monoclinic Zr5Ru [C2/m, No. 12]; DFT (r2SCAN); bare plasma frequency ω_pl 3.93 eV; Fermi-surface rms average of v_F 3.26 ×10⁵ m/s; figure of merit ρ_0λ 11.2 ×10⁻¹⁶ Ω m²; minimum unscreened plasma frequency 3.22 eV; ω_p,max 4.85 eV; ρ_0λ along the best axis 7.54 ×10⁻¹⁶ Ω m²
orthorhombic Ta4CTe8 [Pbam, No. 55]; r²SCAN+rVV10; bare plasma frequency ω_pl 2.13 eV; Fermi-surface rms average of v_F 3.70 ×10⁵ m/s; figure of merit ρ_0λ 45.4 ×10⁻¹⁶ Ω m²; minimum unscreened plasma frequency 0.80 eV; ω_p,max 3.44 eV; ρ_0λ along the best axis 18.4 ×10⁻¹⁶ Ω m²
monoclinic La3RhCu [P2_1/c, No. 14]; DFT (r2SCAN); bare plasma frequency ω_pl 1.77 eV; Fermi-surface rms average of v_F 2.05 ×10⁵ m/s; figure of merit ρ_0λ 34.6 ×10⁻¹⁶ Ω m²; minimum unscreened plasma frequency 1.59 eV; ω_p,max 1.88 eV; ρ_0λ along the best axis 31.5 ×10⁻¹⁶ Ω m²
tetragonal BaSrCa2Pd [P4/mmm, No. 123]; DFT (r2SCAN); bare plasma frequency ω_pl 2.84 eV; Fermi-surface rms average of v_F 4.34 ×10⁵ m/s; figure of merit ρ_0λ 27.9 ×10⁻¹⁶ Ω m²; minimum unscreened plasma frequency 2.73 eV; ω_p,max 2.89 eV; ρ_0λ along the best axis 27.7 ×10⁻¹⁶ Ω m²